Simulation summary

Calculations on PdNi₂Zr (P4/mmm, #123) with r2SCAN meta-GGA yield a permittivity at 633 nm (ε1) of 16 and a permittivity at 633 nm (ε2) of 52. Calculations on Y3RhAg2 (P-3m1) with r2SCAN meta-GGA yield a permittivity at 633 nm (ε1) of -3.6 and a permittivity at 633 nm (ε2) of 8.0. Calculations on Ga₃PtSc₂ (Pmm2, #25) with r2SCAN meta-GGA yield a permittivity at 633 nm (ε1) of -0.51 and a permittivity at 633 nm (ε2) of 18. With r2SCAN meta-GGA, we obtain for Ga₄CuIrY₂ (Amm2, #38) a permittivity at 633 nm (ε1) of 1.8 and a permittivity at 633 nm (ε2) of 21. Calculations on Al₉Pd₂Sc₃ (Immm, #71) with r2SCAN meta-GGA yield a permittivity at 633 nm (ε1) of -1.6 and a permittivity at 633 nm (ε2) of 25. With r²SCAN+rVV10, we obtain for Bi₂ZnBa (I4/mmm, #139) a permittivity at 633 nm (ε1) of 11 and a permittivity at 633 nm (ε2) of 8.9. Calculations on graphite (carbon) (P6₃/mmc, #194) with r²SCAN+rVV10 yield a permittivity at 633 nm (ε1) of 4.7 and a permittivity at 633 nm (ε2) of 5.8. Calculations on GaZnIrCa (Cmc2₁, #36) with r2SCAN meta-GGA yield a permittivity at 633 nm (ε1) of -11 and a permittivity at 633 nm (ε2) of 22. Calculations on Cu₅Ni₆Ge (Immm, #71) with r2SCAN meta-GGA yield a permittivity at 633 nm (ε1) of -9.6 and a permittivity at 633 nm (ε2) of 19. Calculations on Ag2Au8Sb (P4/mmm) with r2SCAN meta-GGA yield a permittivity at 633 nm (ε1) of -12 and a permittivity at 633 nm (ε2) of 9.8. With r2SCAN meta-GGA, we obtain for YTi2Rh4Al (R-3m) a permittivity at 633 nm (ε1) of 1.3 and a permittivity at 633 nm (ε2) of 19. Calculations on Mn₂HfSi₂ (I4/mmm, #139) with r2SCAN meta-GGA yield a permittivity at 633 nm (ε1) of 3.0 and a permittivity at 633 nm (ε2) of 20. Calculations on Au₆PdMg₅ (Immm, #71) with r2SCAN meta-GGA yield a permittivity at 633 nm (ε1) of -17 and a permittivity at 633 nm (ε2) of 15. Calculations on Ta₅MgC₆ (C2/m, #12) with r2SCAN meta-GGA yield a permittivity at 633 nm (ε1) of 0.88 and a permittivity at 633 nm (ε2) of 10. With r2SCAN meta-GGA, we obtain for NiSc₄Si₈ (Pmm2, #25) a permittivity at 633 nm (ε1) of 3.3 and a permittivity at 633 nm (ε2) of 22. With r²SCAN+rVV10, we obtain for Ta2CTeS (P3m1) a permittivity at 633 nm (ε1) of 7.6 and a permittivity at 633 nm (ε2) of 9.8.